First-principles data

crystal	space group	system	functional	wavenumber below which modes carry 50% of the heat in a polycrystal with 100 nm grains [1/cm]	wavenumber below which modes carry 90% of the heat in a polycrystal with 100 nm grains [1/cm]
Tl6TeO6	R-3	at 300 K	r2SCAN	27	375
Ba1 Bi1 O6 Ru1	P312, trigonal	T = 600 K	r2SCAN	54	211
AgCo5S8	F-43m	at 600 K	r2SCAN	71	207
Ba2AgPtO6	I4/m	at 300 K	r2SCAN	52	346
CsAgO	I4/mmm	at 300 K	r²SCAN+rVV10	35	71
TbMnO3	Pnma	at 600 K	r²SCAN+U	77	437
Co1 O7 P2 Sr1	P2_1/c, monoclinic	T = 300 K	r²SCAN+U	62	161
As1 Cr1 O6 V1	P4_2nm, tetragonal	T = 600 K	r²SCAN+U	135	335
Al6 O12 Se1 Sr4	I-43m, cubic	T = 300 K	r2SCAN	125	502
B1 Cu1 O2	I-42d, tetragonal	T = 600 K	r2SCAN	319	749
MgZnPdF6	P-31c	at 300 K	r2SCAN	74	163
Ag2GeTeO6	P-31c	at 600 K	r2SCAN	190	361